Calculated properties

Formula; Symmetry; Functional; Result
AlNi4; I4/m, #87; r2SCAN meta-GGA; "unit cell volume 108.6 Å³; number of atoms in the cell 10"
NO2SrV; P4mm, #99; r2SCAN meta-GGA; "volume of the conventional unit cell 62.52 Å³; number of atoms in the cell 5"